Computed values

With PET-OMAD-S+D3(BJ) (machine-learned potential), we obtain for wurtzite zinc monoselenide a unit cell volume (4 atoms) of 86.69 Å³.
With r2SCAN, we obtain for InAl4N3As2 (space group R3m) a conventional cell volume (hexagonal axes, Z = 3) of 474.9 Å³.
With SevenNet-l3i5 (machine-learned potential), we obtain for CaCdMo2O8 (space group I-4) a volume of the conventional unit cell (24 atoms) of 320.2 Å³.
With rev-vdW-DF2, we obtain for TiOF (space group Pmmn) a cell volume V (Z = 2) of 69.30 Å³.
Calculations on Sc4InGa (space group Amm2) with PBEsol yield a volume of the conventional unit cell of 252.8 Å³, a number of formula units Z of 2 and a volume per atom of 21.06 Å³.
With HSEsol, we obtain for BaHgOTe (space group P6_3mc) a volume of the conventional unit cell (Z = 2) of 219.4 Å³.
With PET-OMAD-S (machine-learned potential), we obtain for SrGe2Br5Cl (space group Cm) a volume of the conventional unit cell (18 atoms) of 581.1 Å³.
Calculations on CaLaAuGa (space group F-43m) with SCAN yield a volume of the unit cell of 401.8 Å³, a number of atoms in the cell of 16 and a volume per atom of 25.11 Å³.
With r2SCAN, we obtain for Y3Au2Ga (space group P4/mmm) a unit cell volume (6 atoms) of 137.9 Å³ and a volume per atom of 22.98 Å³.
Calculations on K2MgTe2 (space group Ibam) with r2SCAN+rVV10 yield a unit cell volume (Z = 4) of 738.6 Å³ and a volume per atom of 36.93 Å³.
With r2SCAN, we obtain for ZrAu2Al2 (space group P4/nmm) a volume of the conventional unit cell of 181.4 Å³ and a number of atoms in the cell of 10.
Calculations on TiZnSi (space group P4/nmm) with r2SCAN yield a unit cell volume of 87.06 Å³ and a number of formula units Z of 2.
Calculations on WReSeTe3 (space group P3m1) with rev-vdW-DF2 yield a conventional cell volume of 146.3 Å³ and a number of atoms in the cell of 6.
With r2SCAN+U, we obtain for CsNiO2 (space group Fd-3m) a volume of the conventional unit cell of 586.6 Å³ and a number of formula units Z of 8.
Calculations on La6Ge2PTe3 (space group C2/m) with r2SCAN+rVV10 yield a cell volume V of 763.9 Å³, a number of formula units Z of 2 and a volume per atom of 31.83 Å³.
With PBEsol, we obtain for BaSb2 (space group C2/m) a unit cell volume of 212.9 Å³ and a number of atoms in the cell of 6.
With r2SCAN, we obtain for La3NiAlS7 (space group P63) a unit cell volume of 545.0 Å³, a number of atoms in the cell of 24 and a volume per atom of 22.71 Å³.
Calculations on P (elemental phosphorus) (space group C2/m) with r2SCAN+rVV10 yield a cell volume of 142.0 Å³ and a number of atoms in the cell of 8.
With r2SCAN, we obtain for Co4B3P (space group P2_1/m) a volume of the conventional unit cell of 138.7 Å³ and a number of formula units Z of 2.
With r2SCAN, we obtain for SrIrO3 (space group Cmcm) a cell volume (Z = 4) of 245.8 Å³.
With PBE+D3(BJ), we obtain for W2Mo2S3Se5 (space group Pm) a cell volume V (12 atoms) of 226.5 Å³ and a volume per atom of 18.88 Å³.
With PBEsol, we obtain for Ca2CuGe (space group Amm2) a volume of the conventional unit cell of 191.6 Å³ and a number of atoms in the cell of 8.
Calculations on CaIn4As2 (space group C2/m) with PBEsol yield a unit-cell volume of 346.1 Å³, a number of formula units Z of 2 and a volume per atom of 24.72 Å³.
With r2SCAN, we obtain for Hf2CrIn (space group P4/mmm) a unit cell volume (4 atoms) of 76.12 Å³.